With PBEsol, we obtain for Eu2GeN2O2 (P-3m1, no. 164) a density of states within about 0.2 eV of the Fermi level of 1.516 states/eV per atom, a spin polarisation near the Fermi level of 100 % and a largest spin moment on one atom of 6.032 μB. With PBEsol, we obtain for ZrCrGe (I4/mmm, no. 139) (on the lattice of ZrVGe) a density of states within about 0.2 eV of the Fermi level of 0.799 states/eV per atom, a spin polarisation near the Fermi level of 9.31 % and a largest spin moment on one atom of 0.112 μB. Calculations on YbCu2Si2 (I4/mmm) with r2SCAN+rVV10 (remark: doubtful: the average over energy may be far from the value at the Fermi level itself, and can even change the other way) yield a density of states within about 0.2 eV of the Fermi level of 1.135 states/eV per atom. With r²SCAN, we obtain for NbRu5 (P-62m) a density of states within about 0.2 eV of the Fermi level of 0.979 states/eV per atom. Calculations on Ta2CoRu5 (I4/mmm, no. 139) (at 1.5 GPa) with PBEsol yield a density of states within about 0.2 eV of the Fermi level of 1.084 states/eV per atom. Calculations on SnCN2 (P63/mmc, no. 194) with optB88-vdW yield a density of states within about 0.2 eV of the Fermi level of 0.039 states/eV per atom. With HSEsol+SOC, we obtain for TiMoNi2Zn2 (P-3m1, no. 164) a density of states within about 0.2 eV of the Fermi level of 0.196 states/eV per atom. With LDA, we obtain for CsCuAs (C2/m, no. 12) (-0.5% biaxial strain in the (100) plane) a density of states within about 0.2 eV of the Fermi level of 0.704 states/eV per atom. With HSE06, we obtain for TaNb3AsBi3 (Pmm2, no. 25) (-1.2% uniaxial strain along [010]) a density of states within about 0.2 eV of the Fermi level of 0.199 states/eV per atom, an energy relative to the unstrained cell of 1.113 meV/atom and a uniaxial stress, positive in tension of -1.294 GPa. With r2SCAN+rVV10, we obtain for Ta4AuC2As (P-6m2, no. 187) (+1.6% biaxial strain in the (0001) plane) (remark: doubtful: the average over energy may be far from the value at the Fermi level itself, and can even change the other way) a density of states within about 0.2 eV of the Fermi level of 0.290 states/eV per atom. With LDA, we obtain for BaCaMo2N2 (P-4m2) a density of states within about 0.2 eV of the Fermi level of 0.360 states/eV per atom. Calculations on LaFe2Si2 (I4/mmm, no. 139) with LDA (VWN) yield a density of states within about 0.2 eV of the Fermi level of 0.675 states/eV per atom. With r2SCAN+SOC, we obtain for V4AuSiC2 (P-6m2, no. 187) a density of states within about 0.2 eV of the Fermi level of 0.640 states/eV per atom. Calculations on BaAgAl2 (R-3m, no. 166) (on the lattice of BaAgZn2) with HSE06 yield a density of states within about 0.2 eV of the Fermi level of 0.745 states/eV per atom and a mean Fermi velocity of 4.087 10⁵ m/s. With LDA, we obtain for MnAl6Ge2 (P-62m, no. 189) a density of states within about 0.2 eV of the Fermi level of 0.385 states/eV per atom. With r²SCAN, we obtain for Ta2Ru (P-3m1, no. 164) a density of states within about 0.2 eV of the Fermi level of 0.349 states/eV per atom.